DFT results

When Hf2ZrNiRh2Al3 (space group Amm2) is calculated with r²SCAN, the n(Hf 5d) per atom summed over filled states is 2.9, the DOS-weighted average of E − E_F over occupied Hf 5d states is -2.67 eV, the n(Zr 4d) per atom summed over filled states is 3.0, the DOS-weighted average of E − E_F over occupied Zr 4d states is -2.50 eV, the n(Ni 3d) per atom summed over filled states is 8.9 and the DOS-weighted average of E − E_F over occupied Ni 3d states is -2.31 eV.
When SrRu2O6 (space group P-31m, No. 162) is calculated with r²SCAN, the E above hull is 0.0 meV/atom, the cohesive energy per atom is 5.16 eV atom⁻¹ and the volumetric mass density is 5.17 g/cm³.
When Ba3TeO6 (space group Fm-3m) is calculated with r²SCAN, the E above hull is 56 meV/atom, the cohesive energy per atom is 4.98 eV atom⁻¹, the volumetric mass density is 6.12 g/cm³ and the ΔE_f with SOC is -2.434 eV atom⁻¹.
We ran r2SCAN+U+rVV10 on Cs3CoI5 (space group Pnma, No. 62) and found that its E_form is -1.3 eV atom⁻¹.